Simulation summary

We ran r2SCAN+U on VSb₄O₁₂ (P1, no. 1) and found that its Weiss temperature is 3.9 K. We ran r2SCAN+U on Mn4OF6 (P42/nmc) and found that its Weiss temperature is -149 K. We ran DFT (r2SCAN) on CsRb₃Os₂O₈ (P3̄m1, no. 164) and found that its Weiss temperature is -17 K. When C₁₄H₂₈CoNa₂O₂₀ (P1̄, no. 2) is calculated with r2SCAN+U+rVV10, the Weiss temperature is -1.4 K.